CrCo₂Ni₉ (space group P4/mmm, No. 123) | MGGAC | net magnetic moment: 0.97 μB/atom
Tb2S3 (space group Pnma), N on S's site, site 4c at 0.12 0.25 0.94, in the growth that favours it most | r2SCAN with HSE06 band edges | formation energy with Fermi level in mid gap: 1.77 eV